With PET-MAD-S 1.6+D3(BJ) (machine-learned potential), we obtain for BrCa3Cl2Sb in P4/mmm a unit cell volume (Z = 1) of 211.3 Å³.
With DFT-r2SCAN, we obtain for Al2MnMo2Ru3 in Pn-3m a unit cell volume (Z = 2) of 225.0 Å³.
With rVV10, we obtain for NbS3SeTe2W2 in Cm a unit cell volume of 401.9 Å³ and a number of formula units Z of 2.
With DFT-PBEsol, we obtain for Al2As4Ba2Mg in C2/m a unit cell volume of 448.0 Å³ and a number of atoms in the cell of 18.
With DFT-r2SCAN, we obtain for BaLaSn3 in Cmcm a unit cell volume (Z = 4) of 696.0 Å³.
Calculations on S3Sb2Y4 in P-6m2 with PET-OMat-S (machine-learned potential) yield a unit cell volume of 250.6 Å³ and a number of formula units Z of 1.
Calculations on Li2MgIn in Fm-3m with DFT-r2SCAN yield a unit cell volume of 297.6 Å³ and a number of formula units Z of 4.
Calculations on TiWRuCu in P4mm with MACE-MPA-0 (machine-learned potential) yield a unit cell volume of 57.65 Å³, a number of atoms in the cell of 4 and a volume per atom of 14.41 Å³.
Calculations on Bi2O4Sr in C2/m with r²SCAN+D3(BJ) yield a unit cell volume (Z = 4) of 500.4 Å³ and a volume per atom of 17.87 Å³.
With DFT-r2SCAN, we obtain for CsSe8Ti5 in C2/m a unit cell volume of 633.9 Å³ and a number of formula units Z of 2.
With DFT (LDA), we obtain for CuS in P4_2/mmc a unit cell volume (Z = 2) of 67.92 Å³.
Calculations on Co3Ge3Mn2V in Amm2 with DFT-r2SCAN yield a unit cell volume of 235.8 Å³ and a number of atoms in the cell of 18.